crystal	functional	remark	phonon heat capacity Cv(100 K) in the harmonic approximation [J g⁻¹ K⁻¹]	phonon heat capacity Cv(150 K) in the harmonic approximation [J g⁻¹ K⁻¹]	phonon heat capacity Cv(200 K) in the harmonic approximation [J g⁻¹ K⁻¹]	phonon heat capacity Cv(250 K) in the harmonic approximation [J g⁻¹ K⁻¹]	phonon heat capacity Cv(300 K) in the harmonic approximation [J g⁻¹ K⁻¹]	phonon heat capacity Cv(400 K) in the harmonic approximation [J g⁻¹ K⁻¹]
glassy SiC₀.₂₆₆ (mass density 2.414 g cm⁻³)	r²SCAN+rVV10	a learned potential made the glass	0.254	0.427	0.564	0.665	0.740	0.835